Calculated properties

Calculations on Ge5Si (I-4m2) (-0.8% biaxial strain in the (001) plane) with LDA yield a theoretical energy band gap of 0.26 eV.
With r²SCAN, we obtain for InV<sub>2</sub>C (P6<sub>3</sub>/mmc) an optical reflectivity R at 450 nm of 51 %, an optical reflectivity R at 550 nm of 52 %, an optical reflectivity R at 633 nm of 55 % and an optical reflectivity R at 650 nm of 55 %.
Calculations on the (100) surface of TiGe4O10 (P-1) with r²SCAN yield a surface energy γ of 1.11 J m⁻².
With r²SCAN, we obtain for ZrHo<sub>2</sub>S<sub>5</sub> (Pnma) a ΔE<sub>f</sub> of -2.18 eV/atom.
With r2SCAN+rVV10, we obtain for the 119Sn Mössbauer spectrum of MgSnTe2 (P3m1) a Sn Mössbauer isomer shift with respect to CaSnO<sub>3</sub> or SnO<sub>2</sub> of 3.64 mm/s, a quadrupole splitting (QS) at the Sn site of 0.21 mm/s, an electric field gradient V<sub>zz</sub> at Sn of -2.59 ×10²¹ V/m² and an electric field gradient asymmetry η at the tin nucleus of 0.00.
With r2SCAN with spin–orbit coupling, we obtain for Ga<sub>3</sub>Ni<sub>4</sub>V (P4/mmm) a V orbital moment for magnetization along the c axis of -0.002 μ_B and a m<sub>orb</sub>(V) for M ∥ a of -0.003 μ_B.
Calculations on O vacancy in CuNbO3 (P21/c) (site 4e at 0.25 0.62 0.01) with DD-RSH-CAM (remark: further charges may be stable) yield an E(+2/0) - E<sub>VBM</sub> of 1.83 eV and an E<sub>CBM</sub> - E(+2/0) of 0.55 eV.
Calculations on the Ga<sub>5</sub>Mn<sub>13</sub>Cu<sub>6</sub>Te<sub>24</sub>(110) surface (C222) with r2SCAN+rVV10 yield a surface energy γ of 0.49 J m⁻².
With r2SCAN+rVV10, we obtain for C12H8Eu2N4O14 (C2/c) an elastic tensor component C<sub>44</sub> of 23.0 GPa, an elastic tensor component C<sub>55</sub> of 10.5 GPa, an elastic tensor component C<sub>66</sub> of 8.4 GPa, an elastic tensor component C<sub>15</sub> of 9.6 GPa, an elastic tensor component C<sub>25</sub> of 0.0 GPa and an elastic tensor component C<sub>35</sub> of -2.5 GPa.
With r2SCAN+U, we obtain for LiMnPO4 (Cmcm) an average on-site harmonic force constant for lithium of 57 N/m, an average on-site harmonic force constant for manganese of 138 N/m, an average on-site harmonic force constant for phosphorus of 1003 N/m and an average on-site harmonic force constant for oxygen of 325 N/m.
With anisotropic Eliashberg theory in r2SCAN, we obtain for NbTi<sub>3</sub>N<sub>4</sub> (R3m) an anisotropic Eliashberg T<sub>c</sub> (r2SCAN, with any spin-orbit correction) of 3.6 K.
When CdTe (sphalerite, F-43m) is measured, the band gap is 1.5 eV (at Γ). With HSE06, we obtain for CdTe (P6<sub>3</sub>/m) a theoretical energy band gap of 1.72 eV.
With r2SCAN+rVV10 with dielectric-dependent hybrid r2SCAN band edges, we obtain for AgAlSe<sub>2</sub>(101) on CdSnP<sub>2</sub>(101) (remark: this method missed its lab check) a valence band offset ΔE<sub>v</sub> (positive if lower in CdSnP<sub>2</sub>) of -0.57 eV and a conduction band offset ΔE<sub>c</sub> (positive if lower in CdSnP<sub>2</sub>) of 0.92 eV.
With r2SCAN+DMFT at 600 K with a fixed double counting, we obtain for In<sub>2</sub>Co<sub>21</sub>B<sub>6</sub> (Fm-3m) a smaller of the magnetic-ion shares of the valence and conduction band edge states in DMFT, taken as 0 when no gap exists or a wide band sets it of 0.00 % and a site-averaged persistent magnetic moment μ_Co in DMFT of 0.35 μ_B.
With r2SCAN+rVV10, we obtain for Cs6AlSb3 (P21/m) a one-dimensional rms displacement of Cs atoms at 0 K of 0.052 angstrom, a one-dimensional rms displacement of Al atoms at 0 K of 0.058 angstrom and a one-dimensional rms displacement of Sb atoms at 0 K of 0.047 angstrom.
Calculations on Sc<sub>4</sub>CS<sub>5</sub> (P-1) with r²SCAN yield a theoretical energy band gap of 0.16 eV.
Calculations on Cr<sub>2</sub>AgYO<sub>8</sub> (I-4m2) with r²SCAN yield an average Ag vibrational frequency ω<sub>av</sub> of 94 cm^-1, an average Y vibrational frequency ω<sub>av</sub> of 167 cm^-1, an average Cr vibrational frequency ω<sub>av</sub> of 443 cm^-1 and an average O vibrational frequency ω<sub>av</sub> of 422 cm^-1.
Calculations on a Ba vacancy defect in Ba<sub>2</sub>MgB<sub>2</sub>O<sub>6</sub> (R-3m) (optimal growth conditions for forming the defect) with r2SCAN with HSE06 band edges (remark: further charges may be stable) yield a charge-state -1 formation energy (E<sub>F</sub> at the VB maximum) of 3.63 eV and a charge-state -2 formation energy (E<sub>F</sub> at the VB maximum) of 5.11 eV.
Calculations on AlZnMgCa (F-43m) with r²SCAN yield a reflectance trough wavelength of 460 nm and a R at the reflectance dip of 55 %.
Calculations on SrFe<sub>2</sub>P<sub>4</sub>O<sub>14</sub> (P-1) with r2SCAN+U (remark: without LO-TO splitting) yield a highest optical phonon frequency at Γ of 1233 cm^-1.
With r²SCAN, we obtain for Ga<sub>2</sub>AuMg<sub>8</sub> (C2/m) a plasma frequency ω<sub>p</sub> of 5.19 eV, a v<sub>F</sub>,rms of 8.18 ×10⁵ m/s, a ρ<sub>0</sub> × λ of 15.7 ×10⁻¹⁶ Ω m², a smallest principal plasma frequency of 5.04 eV, a maximum plasma frequency of 5.45 eV and a product of bulk resistivity and mean free path (ρ<sub>0λ</sub>) along the optimal axis of 14.6 ×10⁻¹⁶ Ω m².
With r2SCAN+D3(BJ)-ATM, we obtain for MgCdBaTe<sub>3</sub> (Cmcm) a theoretical energy band gap of 1.34 eV.
Calculations on an O-on-Br antisite in Bi<sub>2</sub>TbO<sub>4</sub>Br (P4/mmm) with HSE06 (remark: 4f levels left out) yield an E(+1/-1) - E<sub>VBM</sub> of 0.98 eV and an E<sub>CBM</sub> - E(+1/-1) of 1.30 eV.
With r²SCAN, we obtain for ScAs (P6<sub>3</sub>/mmc) (in the unit cell of ScSb) a c<sub>33</sub> of 121.4 GPa, a c<sub>44</sub> of 29.87 GPa, a Hill-averaged Poisson ratio of 0.118, a polycrystalline P-wave velocity of 4.622 km s⁻¹, a polycrystalline transverse sound velocity of 3.041 km s⁻¹ and an elastic Debye temperature θ<sub>D</sub> of 334.2 K.
With r²SCAN, we obtain for Hf3CoAl3Ge2 (P-62m) an average atomic basin volume of hafnium from Bader analysis of 15.1 Å3, an average atomic basin volume of cobalt from Bader analysis of 25.1 Å3, an average atomic basin volume of aluminum from Bader analysis of 8.9 Å3 and an average atomic basin volume of germanium from Bader analysis of 25.6 Å3.
Calculations on BiMnBaF (P4/nmm) with r2SCAN with spin–orbit coupling yield a Mn orbital moment for magnetization along the c axis of 0.074 μ_B and a m<sub>orb</sub>(Mn) for M ∥ a of 0.060 μ_B.
Calculations on Br on Se's site in β-GeSe2 (P21/c) (site 4e at 0.23 0.12 0.9) with HSE06 (remark: further charges may be stable) yield an E(+1/-1) - E<sub>VBM</sub> of 1.50 eV and an E<sub>CBM</sub> - E(+1/-1) of 1.02 eV.
With r²SCAN, we obtain for InMg<sub>2</sub> (Pnma) an unscreened free-carrier plasma energy ħω_p of 6.62 eV, a lowest of the three principal unscreened plasma energies of 6.39 eV, a lowest-energy plasmon of 11.41 eV, a plasmonic quality factor −ε<sub>1</sub>/ε<sub>2</sub> at 633 nm of 1.9, a solar absorptance of an opaque sample of 15 % and a light transmittance τ<sub>v</sub> of a 10 nm layer of 17 %.
Calculations on Cu2ZnHfS4 (I-42m) with r²SCAN yield an electric field gradient V<sub>zz</sub> at Cu of -0.73 ×10²¹ V/m², an electric field gradient asymmetry η at the copper nucleus of 0.00, a Cu NQCC (absolute value) of 3.90 MHz, a highest-frequency Cu NQR line of 1.95 MHz, an electric field gradient V<sub>zz</sub> at Zn of 0.39 ×10²¹ V/m² and an electric field gradient asymmetry η at the zinc nucleus of 0.00.
With r²SCAN, we obtain for PdNi<sub>2</sub>Sc<sub>4</sub> (R-3m) a L* value of 71, an a* of 5, a yellowness (b*) of 1 and a colour coordinate C* (CIELAB) of 5.
With r2SCAN+rVV10, we obtain for RbAgSeCl6 (P312) a first-neighbor distance r(Se–Cl) of 2.42 angstrom, a first-neighbor distance r(Ag–Cl) of 2.72 angstrom and a first-neighbor distance r(Rb–Cl) of 3.22 angstrom.
With r2SCAN+rVV10 with HSE06 band edges, we obtain for Fm-3m KF(100) on Fd-3m Si(100), fit 3 a valence band offset ΔE<sub>v</sub> (positive if lower in Si) of -4.90 eV and a conduction band offset ΔE<sub>c</sub> (positive if lower in Si) of 2.38 eV.